crystal & symmetry & system & method & remark & result & measured \\
\hline
Ca2Pd7GaP3 & I-4m2 & - & r²SCAN & - & interband ε2 (0.5 eV) 29; interband ε2 (0.75 eV) 30; interband ε2 (1 eV) 39; interband ε2 (1.25 eV) 30; interband ε2 (1.5 eV) 23; interband ε2 (2 eV) 16 & - \\
tin platinum telluride SnPt4Te10 & C2/m & at 3 gigapascals & r2SCAN+D3(BJ) & - & lattice constant a 22.19 Å; lattice constant b 4.038 Å; lattice constant c 8.754 Å; density 9.711 g/cm³; mean distance to the nearest neighbour 2.703 Å; mean distance from the Te site to its 3 nearest neighbours 2.734 Å & - \\
TlCd5O7H6F5 & P1 & - & r2SCAN+rVV10 & - & computed band gap 1.46 eV & - \\
Cs2ZnSnTe4 & I-42m & - & vdW-DF-C09 & - & lowest optical phonon at the zone centre (negative if imaginary) 30.36 cm⁻¹ & - \\
cesium tantalum sulfide Cs4Ta2S11 & Pca2_1 & - & r2SCAN+rVV10 & - & energy above hull 2 meV/atom; cohesive energy 4.30 eV/atom; density 4.10 g/cm³; formation energy with spin-orbit coupling -1.141 eV/atom & - \\
indium gallium oxide In3GaO6 & R-3 & - & HSE & - & computed least direct gap 3.12 eV; computed band gap with spin-orbit coupling 3.03 eV; density 6.97 g/cm³; energy above competing phases 26 meV/atom & - \\
La3Sc2Ga3O12 & Ia-3d & - & r²SCAN & - & bulk modulus 152 GPa & - \\
sodium indium sulfide Na3InS3 & C2/c & - & r2SCAN+rVV10 & - & energy above hull 17 meV/atom; cohesive energy 3.36 eV/atom; density 2.70 g/cm³ & - \\
a-O66.67Zr33.33 & - & Au_i center, site-averaged & HSE & this method missed its lab check; a learned potential made the glass & vertical level above valence band (charge +1 to +2) 0.08 eV; vertical level below conduction band (charge +1 to +2) 5.17 eV; vertical level above valence band (charge 0 to +1) 2.29 eV; vertical level below conduction band (charge 0 to +1) 2.92 eV; vertical level above valence band (charge 0 to -1) 4.22 eV; vertical level below conduction band (charge 0 to -1) 0.98 eV & - \\
NaCl-type scandium bismuthide & - & (110) slab, terminated by ScBi over ScBi & r2SCAN+rVV10 & - & tensile surface stress averaged over directions 1.5 N/m & - \\
Pb4SSe2Te & R3m & - & DFT-LDA & - & lowest optical phonon at the zone centre (negative if imaginary) 32.17 cm⁻¹ & - \\
nickel cobaltite (NiCo2O4) & P4_122 & - & r2SCAN+U & - & nearest neighbours (Co–O) 1.91 Å; nearest neighbours (Ni–O) 1.97 Å & - \\
cadmium plutonium oxide CdPuO4 & Cmmm & - & r2SCAN+U & - & largest spin moment within a sphere 1.96 μB & - \\
scandium manganese carbide Sc3MnC3 & Cmcm & - & r²SCAN & - & states at the Fermi level 0.56 per eV per atom & - \\
RaPb2S3 & Immm & - & r2SCAN shifted to the HSE06 gap with spin–orbit coupling & - & computed onset above band gap 0.16 eV; onset of direct absorption at 10 per μm 2.01 eV; direct absorption at 589 nm 14 per μm; efficiency of an ideal solar cell 0.5 μm thick by direct absorption 26.5 % & - \\
zirconium titanium telluride ZrTiTe6 & Pm & - & DFT-LDA & - & density of states within about 0.4 eV of the Fermi level 0.345 states/eV per atom; highest zone-centre vibration of the computed cell 250.9 cm⁻¹ & - \\
yttrium tin selenide Y2SnSe4 & Fd-3m & - & r2SCAN+rVV10 & - & gap slope with pressure -100 meV/GPa; computed gap slope with log volume 5.09 eV; computed least direct gap slope with log volume 3.51 eV; hydrostatic bulk modulus 50.8 GPa & - \\
Fe-Rh-Zn-Ga compound Fe2Rh4ZnGa & P4/mmm & - & r2SCAN with spin–orbit coupling & - & spin magnetisation 1.00 T & - \\
P63/mmc Ti2AlC(0001) on C2/m As2Te3(100) & - & - & r2SCAN+rVV10 & this method failed a lab check: work of separation & work of separation 3.32 J/m² & - \\
Ca2NiCu & P21/m & - & r²SCAN & - & volume 22.5 Å³/atom & - \\
thallium silver bismuth selenide TlAgBi2Se4 & R-3m & temperature: 600, bands: hse06, carriers: electrons, doping: 19 & strained cells' levels (r2SCAN, without spin-orbit coupling) & - & electrons' deformation potential 3.8 eV & - \\
Ta-W-Co compound Ta2WCo & Fm-3m & - & AM05 & - & lowest optical phonon at the zone centre (negative if imaginary) 155.3 cm⁻¹ & - \\
wurtzite indium bismuthide & - & (10-11) slab, terminated by In over Bi & r2SCAN+rVV10 & - & mean surface energy 0.48 J/m²; mean tensile surface stress averaged over directions 0.5 N/m & - \\
CGeSi3 & Imm2 & - & vdW-DF2 & doubtful: it includes the strain energy of another functional's geometry & formation energy 0.25 eV/atom & - \\
orthorhombic BeSiN2 & Pna21 & - & PBE0 & - & bulk modulus 240 GPa & - \\
Li-Cd-Sn compound Li2CdSn & F-43m & mobile holes (h⁺) & r2SCAN with spin–orbit coupling & The undoped crystal's own electrons and holes change the coefficient by 10 μV/K or more up to 10²⁰ per cm³ at 300 K, up to 10²⁰ at 600 K and up to 10²⁰ at 900 K, and the second set's often at heavier doping and lower temperature too. Those values hang on the overlap, and on giving electrons and holes the same relaxation time. r2SCAN can close a real gap. HSE06 gives these bands no gap & Seebeck coefficient at 300 K (doping 1e+18 per cm³) 23 μV/K; Seebeck coefficient at 300 K (doping 1e+19 per cm³) 26 μV/K; Seebeck coefficient at 300 K (doping 1e+20 per cm³) 48 μV/K; Seebeck coefficient at 300 K (doping 1e+21 per cm³) 18 μV/K & - \\
La-Pd-Zn compound LaPdZn4 & Pmma & - & r²SCAN & - & elastic constant (C11) 96.3 GPa; elastic constant (C12) 78.9 GPa; elastic constant (C13) 64.9 GPa; elastic constant (C22) 92.7 GPa; elastic constant (C23) 61.3 GPa; elastic constant (C33) 98.8 GPa & - \\
Ca-La-Au compound Ca3La2Au2 & C2/m & - & r²SCAN & - & field gradient's asymmetry (La) 0.79; quadrupole coupling size (La) 29.5 MHz; highest NQR line (La) 5.89 MHz & - \\
alpha-titanium nitride bromide & - & Va_Ti center & r2SCAN+rVV10 with HSE06 band edges & - & transition level above valence band (+2/-4) 0.97 eV; transition level below conduction band (+2/-4) 0.63 eV & - \\
Y2Tl2Te3Se & P3m1 & - & HSE & - & computed least direct gap 2.31 eV; computed band gap with spin-orbit coupling 0.98 eV; computed least direct gap with spin-orbit coupling 2.11 eV & - \\
La2Se3 & R-3c & - & HSE & - & density 5.112 g/cm³; mean distance to the nearest neighbour 2.980 Å; lattice constant a 7.620 Å; lattice constant c 19.95 Å; mean distance from the Se site to its 4 nearest neighbours 3.014 Å & La2Se3 (cubic, I-43d): density = 6.15 g/cm³ (theoretical density) \\
TiSrSiO5 & C2/c & La_Sr center, growth conditions giving the lowest defect formation energy & r2SCAN with HSE06 band edges & further charges may be stable & formation energy with Fermi level in mid gap -1.81 eV & - \\